{"formula": "InAu₂Sb", "sg": "Amm2, #38", "xc": "r²SCAN", "volume of the conventional unit cell [Å³]": 175.4, "number of formula units Z": 2}
{"formula": "HgFr₂Po₂", "sg": "C2/m, #12", "xc": "r2SCAN+rVV10", "volume of the unit cell (Z = 2) [Å³]": 514.4}
{"formula": "MoZr₃Hf₂N₆", "sg": "P6̄2m, #189", "xc": "SCAN", "unit cell volume [Å³]": 137.2, "number of formula units Z": 1, "volume per atom [Å³]": 11.43}
{"formula": "PbCaTe₂", "sg": "P4/mmm, #123", "xc": "r2SCAN+rVV10", "volume of the conventional unit cell (Z = 1) [Å³]": 133.0}